Computed values

formula	symmetry	theory	result
cubic La3Pd3Te4	I-43d	r2SCAN+rVV10	free-carrier plasma energy without interband screening 1.69 eV; lowest-energy plasmon 13.53 eV; solar energy absorption of an opaque layer 63 %; luminous transmittance of a 10 nm thick film 30 %; interband ε2 averaged over 800–2500 nm 5.6
monoclinic Sr2Pd6GeSb	C2/m	r²SCAN	free-carrier plasma energy without interband screening 3.05 eV; smallest principal value of unscreened ħω_p 2.51 eV; lowest-energy plasmon 9.30 eV; solar energy absorption of an opaque layer 46 %; luminous transmittance of a 10 nm thick film 29 %; spectral width of the indefinite-permittivity range 0.00 eV
HfPd14Al	P4/mmm	r²SCAN	free-carrier plasma energy without interband screening 4.25 eV; smallest principal value of unscreened ħω_p 3.83 eV; −Re(ε)/Im(ε) at a wavelength of 633 nm 0.36; solar energy absorption of an opaque layer 34 %; luminous transmittance of a 10 nm thick film 23 %; spectral width of the indefinite-permittivity range 0.00 eV
rhombohedral Fe3Al13	R3c	r²SCAN	free-carrier plasma energy without interband screening 1.96 eV; smallest principal value of unscreened ħω_p 1.68 eV; lowest-energy plasmon 17.96 eV; solar energy absorption of an opaque layer 44 %; luminous transmittance of a 10 nm thick film 17 %; spectral width of the indefinite-permittivity range 0.00 eV
orthorhombic CuPdRh2O6	Cmmm	r2SCAN+U	free-carrier plasma energy without interband screening 1.59 eV; smallest principal value of unscreened ħω_p 0.73 eV; lowest-energy plasmon 9.55 eV; solar energy absorption of an opaque layer 66 %; luminous transmittance of a 10 nm thick film 51 %; spectral width of the indefinite-permittivity range 0.00 eV
rhombohedral Sr2Mg3Ga	R-3m	r²SCAN	free-carrier plasma energy without interband screening 4.38 eV; smallest principal value of unscreened ħω_p 4.06 eV; lowest-energy plasmon 10.31 eV; −Re(ε)/Im(ε) at a wavelength of 633 nm 0.98; solar energy absorption of an opaque layer 29 %; luminous transmittance of a 10 nm thick film 41 %
Pd4Cu3Sn	P4/mmm	r²SCAN	free-carrier plasma energy without interband screening 5.49 eV; smallest principal value of unscreened ħω_p 5.28 eV; −Re(ε)/Im(ε) at a wavelength of 633 nm 0.59; solar energy absorption of an opaque layer 35 %; luminous transmittance of a 10 nm thick film 31 %; spectral width of the indefinite-permittivity range 0.00 eV
rhombohedral Ca3Ag8Zn	R3m	r²SCAN	free-carrier plasma energy without interband screening 4.52 eV; smallest principal value of unscreened ħω_p 4.06 eV; lowest-energy plasmon 9.12 eV; −Re(ε)/Im(ε) at a wavelength of 633 nm 1.9; solar energy absorption of an opaque layer 22 %; luminous transmittance of a 10 nm thick film 47 %
hexagonal MgPd3Au2	P-62m	r²SCAN	free-carrier plasma energy without interband screening 5.59 eV; smallest principal value of unscreened ħω_p 5.41 eV; −Re(ε)/Im(ε) at a wavelength of 633 nm 0.36; solar energy absorption of an opaque layer 35 %; luminous transmittance of a 10 nm thick film 28 %; spectral width of the indefinite-permittivity range 0.00 eV
CaMg4Ge3	P4/mmm	r²SCAN	free-carrier plasma energy without interband screening 2.04 eV; smallest principal value of unscreened ħω_p 1.79 eV; lowest-energy plasmon 13.30 eV; solar energy absorption of an opaque layer 56 %; luminous transmittance of a 10 nm thick film 20 %; spectral width of the indefinite-permittivity range 0.00 eV
Ag3Al5	C2/m	r²SCAN	free-carrier plasma energy without interband screening 7.24 eV; smallest principal value of unscreened ħω_p 6.39 eV; lowest-energy plasmon 13.71 eV; −Re(ε)/Im(ε) at a wavelength of 633 nm 1.1; solar energy absorption of an opaque layer 19 %; luminous transmittance of a 10 nm thick film 16 %
ZrRhZn	Cmcm	r²SCAN	free-carrier plasma energy without interband screening 4.80 eV; smallest principal value of unscreened ħω_p 3.66 eV; lowest-energy plasmon 14.35 eV; −Re(ε)/Im(ε) at a wavelength of 633 nm 0.02; solar energy absorption of an opaque layer 44 %; luminous transmittance of a 10 nm thick film 31 %